DFT results

## GeSi3 [P-4m2], Sn on Ge's site, in the growth that favours it most
r²SCAN with HSE06 band edges results
formation energy with Fermi level at valence band top (charge 0): 0.57 eV

## Ag2MgSiSe3S [Cm], holes
r²SCAN + SOC results
Seebeck coefficient at 900 K (doping 1e+18 per cm³): 739 μV/K
Seebeck coefficient at 900 K (doping 1e+19 per cm³): 543 μV/K
Seebeck coefficient at 900 K (doping 1e+20 per cm³): 346 μV/K
Seebeck coefficient at 900 K (doping 1e+21 per cm³): 161 μV/K

## tetragonal Bi2Hf [I4/mcm, no. 140]
r²SCAN+rVV10 results
states at the Fermi level per eV per atom of its element (Hf 5d): 0.28
states at the Fermi level per eV per atom of its element (Bi 6s): 0.023
states at the Fermi level per eV per atom of its element (Bi 6p): 0.20

## hexagonal Au7Pt2 [P-62m, no. 189]
DFT (r2SCAN) results
interband ε2 (3 eV): 9.8
interband ε2 (5 eV): 5.4

## stannite-type CdCu2SiTe4, Ni incorporated on the Cu sublattice (Ni_Cu)
DD-RSH-CAM results
transition level above valence band (+1/0): 0.95 eV
transition level below conduction band (+1/0): 0.55 eV

## NiAs-type chromium(II) telluride
DFT (r2SCAN) results
shear modulus: 20.3 GPa
Young's modulus: 55.2 GPa
Poisson ratio: 0.36
density: 6.28 g/cm³
hydrostatic bulk modulus: 65.4 GPa
universal anisotropy index: 0.19
expt.: bulk modulus = 45.2 GPa

## hexagonal Sn2In3AgCa3 [P-62m, no. 189]
DFT (r2SCAN) results
permittivity at 633 nm (ε1): -8.7
permittivity at 633 nm (ε2): 30

## cubic Pd4EuNa [F-43m, no. 216]
DFT (r2SCAN) results
interband ε2 (3 eV): 8.4
interband ε2 (5 eV): 5.0

## monoclinic ThRb3Br7 [Cm, no. 8]
r²SCAN+rVV10 results
calculated least direct gap with spin-orbit coupling: 3.48 eV

## chalcopyrite CuTlS2
DFT (r2SCAN) results
remark: may be too low, without LO-TO splitting
highest phonon frequency: 297 cm-1

## orthorhombic NiNdSi2 [Cmcm, no. 63], (100) surface, nonmagnetic calculation
DFT (r2SCAN) results
work function: 3.94 eV

## cubic InCuPtTi [F-43m, no. 216]
DFT-LDA results
formation energy: -0.50 eV/atom

## C7H5BF2O3 [P21/c]
r²SCAN+rVV10 results
nearest neighbours (H–O): 0.98 Å
nearest neighbours (C–H): 1.08 Å
nearest neighbours (C–O): 1.22 Å
nearest neighbours (C–F): 1.34 Å
nearest neighbours (B–O): 1.35 Å
nearest neighbours (C–C): 1.38 Å

## wurtz-stannite GaCd2AgS4, Ag on the Cd site (Ag_Cd)
r²SCAN with HSE06 band edges results
zero phonon line (electron capture at charge 0): 1.48 eV
relaxation energy (electron capture at charge 0): 0.15 eV
emission peak if radiative (electron capture at charge 0): 1.32 eV
emission width at 300 K (electron capture at charge 0): 0.21 eV

## orthorhombic VScSi4 [Amm2, no. 38]
DFT (r2SCAN) results
density: 3.91 g/cm³
energy above competing phases: 128 meV/atom
cohesive energy: 4.96 eV/atom
states at Fermi level: 0.16 per eV per atom

## Ni31GeO32 [Pm-3m]
r²SCAN+U results
formation energy: -1.20 eV/atom